Calculated properties

1. Sr2CoBiO6 (space group I4/m): r2SCAN-L (remark: doubtful) unit-cell volume 255.9 Å³, number of formula units Z 2, volume per atom 12.79 Å³
2. AlIn3Se4 (space group Pm-3m): LDA volume of the unit cell 182.8 Å³, number of formula units Z 1, volume per atom 22.85 Å³
3. Ca3Ni6As5 (space group Pmmn): r²SCAN cell volume 452.8 Å³, number of formula units Z 2, volume per atom 16.17 Å³
4. Ti6AlGe (space group P-6m2): r²SCAN cell volume V 129.8 Å³, number of formula units Z 1, volume per atom 16.23 Å³
5. RbNa2Bi (space group Pmmn): r²SCAN volume of the conventional unit cell (8 atoms) 308.6 Å³
6. WMn (space group Pm-3m): r²SCAN unit cell volume (2 atoms) 27.74 Å³
7. Ni8PtSi4B2 (space group I-42m): r²SCAN conventional cell volume 315.0 Å³, number of formula units Z 2, volume per atom 10.50 Å³
8. Na3GaI4 (space group I4/mmm): LDA conventional cell volume (16 atoms) 496.7 Å³, volume per atom 31.04 Å³
9. Mg7Au2In (space group I4/mmm): r²SCAN unit cell volume 434.4 Å³, number of atoms in the cell 20
10. Au2InGaO4 (space group C2/m): PET-MAD-S 1.6 (machine-learned potential) unit cell volume (16 atoms) 213.8 Å³
11. Ho3Ni3Ga (space group Cmcm): r²SCAN unit cell volume (28 atoms) 513.8 Å³
12. Ag9BS6 (space group P1): r²SCAN unit cell volume (16 atoms) 299.7 Å³
13. Ca2Sr2SiGe (space group P-4m2): r²SCAN volume of the conventional unit cell (6 atoms) 204.0 Å³, volume per atom 34.00 Å³
14. TaW2 (space group Fmmm): PBE volume of the conventional unit cell (12 atoms) 200.4 Å³, volume per atom 16.70 Å³
15. Cd3ZnTe4 (space group Cm): PBEsol volume of the unit cell 521.5 Å³, number of formula units Z 2
16. MgNiCrO4 (space group Imma): r²SCAN conventional cell volume (Z = 4) 283.9 Å³